DFT results

Calculations on C$_{11}$H$_{17}$F$_3$N$_2$O$_2$ (space group P$\bar{1}$, No. 2) with r²SCAN+rVV10 yield a volume of the unit cell of 612.5 Å³, a number of formula units Z of 2 and a volume per atom of 8.750 Å³.
Calculations on AuLi$_2$Sb (space group F$\bar{4}$3m, No. 216) with r²SCAN yield a volume of the unit cell (Z = 4) of 280.3 Å³ and a volume per atom of 17.52 Å³.
Calculations on Al$_3$RuSc$_{10}$ (space group P6$_3$/mmc, No. 194) with r²SCAN yield a volume of the unit cell (Z = 2) of 611.5 Å³.
Calculations on Co4Ni3Ir (space group P2/m) with GGA-PBEsol yield a volume of the unit cell (8 atoms) of 87.95 Å³.
With BEEF-vdW, we obtain for Sr2CaGaN3 (space group P4/mmm) a volume of the unit cell (Z = 1) of 133.8 Å³ and a volume per atom of 19.12 Å³.
Calculations on RuTa (space group P4/nmm, No. 129) with GGA-PBEsol yield a volume of the unit cell (Z = 2) of 62.81 Å³.
Calculations on HfNp$_2$K$_2$Se$_6$ (space group C2/m, No. 12) with r²SCAN+rVV10 yield a volume of the unit cell (Z = 2) of 676.5 Å³.
Calculations on Sn$_2$InPdNi$_2$ (space group Imma, No. 74) with GGA-PBEsol yield a volume of the unit cell (24 atoms) of 430.4 Å³.